Calculated properties

Formula	Symmetry	Method	Result
LiCuTe	F-43m	r2SCAN	volume of the unit cell 240.2 Å³; number of atoms in the cell 12; volume per atom 20.02 Å³
zincblende magnesium sulphide	-	PBEsol	unit cell volume (Z = 4) 180.3 Å³; volume per atom 22.54 Å³
K2HfS3	Pnma	r2SCAN	conventional cell volume (Z = 4) 685.2 Å³
tetragonal TiPtAu2	P4/mmm	HSE06	unit cell volume 66.91 Å³; number of formula units Z 1